ordered In₀.₂₅Ga₀.₇₅N in No. 38, +1% (001) biaxial strain / DFT-PBEsol / energy relative to the unstrained cell 1.391 meV/atom / mean in-plane stress, positive in tension 2.064 GPa
Co₂WSi₃ in No. 115, +1.6% (001) biaxial strain / SOGGA / energy relative to the unstrained cell 7.994 meV/atom / mean in-plane stress, positive in tension 5.996 GPa
ScSbSe3 in P21/m, -1% uniaxial strain along [100] / r2SCAN+D3(BJ) / energy relative to the unstrained cell 0.600 meV/atom / uniaxial stress, positive in tension -0.737 GPa
H₄SnP₂F₂ in No. 12, -3% (001) biaxial strain / r2SCAN+D3(BJ) / energy relative to the unstrained cell 5.626 meV/atom / mean in-plane stress, positive in tension -2.204 GPa
tetragonal AgGaS₂, +1.5% [001] uniaxial strain / N12 / energy relative to the unstrained cell 0.456 meV/atom / uniaxial stress, positive in tension 0.581 GPa
LiYbAg₂Sb₂ in No. 164, +1.5% (0001) biaxial strain / DFT-PBEsol / energy relative to the unstrained cell 3.492 meV/atom / mean in-plane stress, positive in tension 1.699 GPa
Al₆P₂AsSb₃ in No. 156, +1.5% (11-20) biaxial strain / r2SCAN+D3(BJ) / energy relative to the unstrained cell 5.049 meV/atom / mean in-plane stress, positive in tension 2.144 GPa
PtCu in No. 5, -3.6% (100) biaxial strain / EAM (force field) / energy relative to the unstrained cell 35.62 meV/atom / mean in-plane stress, positive in tension -13.30 GPa
CdMgSSe in No. 160, -1.5% (0001) biaxial strain / DFT-PBEsol / energy relative to the unstrained cell 3.292 meV/atom / mean in-plane stress, positive in tension -1.397 GPa
Na₂CdBr₄ in No. 65, -2.25% [001] uniaxial strain / SevenNet-l3i5 (machine-learned potential) / energy relative to the unstrained cell 1.347 meV/atom / uniaxial stress, positive in tension -0.627 GPa
NaCuHgSnSe₄ in No. 82, +2.4% (110) biaxial strain / optPBE-vdW / energy relative to the unstrained cell 6.440 meV/atom / mean in-plane stress, positive in tension 1.528 GPa
tetragonal PbTiO3 in P4mm, +2% biaxial strain in the (100) plane / DFT (LDA) / energy relative to the unstrained cell 6.524 meV/atom / mean in-plane stress, positive in tension 4.056 GPa
Ta₄RhFe₃ in No. 123, [100]–[001] shear strain: +2.25% / CHGNet 0.3.0 (machine-learned potential) / energy relative to the unstrained cell 0.675 meV/atom / shear stress 0.711 GPa
trigonal Se, [0001]–[1-100] shear strain: +0.75% / r2SCAN+D3(BJ) (remark: doubtful: it relaxed to a cell whose proportions differ from the given one's by over 8%) / energy relative to the unstrained cell 0.112 meV/atom / shear stress 0.166 GPa
V2MoO8 in Cmm2, -0.75% uniaxial strain along [010] / DFT-r2SCAN / energy relative to the unstrained cell 0.513 meV/atom / uniaxial stress, positive in tension -1.653 GPa